Simulation summary

compound	space group	functional	net magnetic moment [μB/formula unit]
Zn4TeBr6	F-43m	r2SCAN meta-GGA	0.00
Fe3Ga2	R-3m, no. 166	r2SCAN meta-GGA	6.53
La4AuGe	Pnma	r2SCAN meta-GGA	1.14
Pa2SbTe	P63/mmc, no. 194	r2SCAN+rVV10	0.00